1. WMo6 (R-3m): PET-OMat-S (machine-learned potential) conventional cell volume (hexagonal axes) 332.8 Å³, number of atoms in the cell 21, volume per atom 15.85 Å³